Boltzmann equation in r2SCAN, with Au's mass set to 300 run on Au1 Cs2 In11 Rb6 (space group R-3c, #167), temperature: 300, mass of: Au, mass: 300.0 finished: mean lattice thermal conductivity at 300 K by the Boltzmann equation in r2SCAN, with one element's mass changed = 0.21 W/(m K), lattice thermal conductivity in its best direction at 300 K by the Boltzmann equation in r2SCAN, with one element's mass changed = 0.22 W/(m K), lattice thermal conductivity in its worst direction at 300 K by the Boltzmann equation in r2SCAN, with one element's mass changed = 0.21 W/(m K), ratio of the best direction's lattice thermal conductivity to the worst's at 300 K by the Boltzmann equation in r2SCAN, with one element's mass changed = 1.05, mean lattice thermal conductivity with one isotope of each element at 300 K by the Boltzmann equation in r2SCAN, with one element's mass changed = 0.21 W/(m K), mean width of the phonons, as a share of their frequency, at 300 K by the Boltzmann equation in r2SCAN, with one element's mass changed = 5.52 %
Boltzmann equation in r2SCAN, with Li's mass set to 65.4 run on ilmenite-type LiAsO3 (space group R-3, #148), temperature: 300, mass of: Li, mass: 65.4 finished: mean lattice thermal conductivity at 300 K by the Boltzmann equation in r2SCAN, with one element's mass changed = 7.95 W/(m K), lattice thermal conductivity in its best direction at 300 K by the Boltzmann equation in r2SCAN, with one element's mass changed = 10.39 W/(m K), lattice thermal conductivity in its worst direction at 300 K by the Boltzmann equation in r2SCAN, with one element's mass changed = 3.06 W/(m K), ratio of the best direction's lattice thermal conductivity to the worst's at 300 K by the Boltzmann equation in r2SCAN, with one element's mass changed = 3.40, mean lattice thermal conductivity with one isotope of each element at 300 K by the Boltzmann equation in r2SCAN, with one element's mass changed = 8.13 W/(m K), mean width of the phonons, as a share of their frequency, at 300 K by the Boltzmann equation in r2SCAN, with one element's mass changed = 1.45 %